NaCl-type MgTe by DFT (r2SCAN) → net moment 0.0 μB per atom
trigonal VMo₂Se₄Te₂ (space group No. 156) by TM → net moment 0.1 μB per atom
Sc3Zr2Al (space group Cmmm) by DFT (r2SCAN) → net moment 0.1 μB per atom
tetragonal V₄MoRh₅ (space group No. 123) by DFT (r2SCAN) → net moment 0.0 μB per atom
cubic Co₂GaGe (space group No. 225) by hybrid DFT (HSE06) → net moment 0.5 μB per atom
Li4Mn3Sn2O9 (space group P63cm) by hybrid DFT (HSE06) → net moment 0.0 μB per atom